Formula	Space group	Functional	Unit cell volume [Å³]	Number of formula units Z	Volume per atom [Å³]
HfAuZn	P-6m2	DFT-r2SCAN	52.26	1	17.42